When Nb2Fe3Ni (R-3m) is calculated with r2SCAN meta-GGA, the E_f is -0.07 eV/atom. When RbLi2(IO3)3 (P21/c) is calculated with r2SCAN meta-GGA, the E_f is -1.01 eV/atom. When Rh4CuAl3 (R-3m) is calculated with r2SCAN meta-GGA, the E_f is -0.92 eV/atom. When Ti5Cu (Cmmm) is calculated with PET-OMat-S (machine-learned potential), the E_f is 0.01 eV/atom.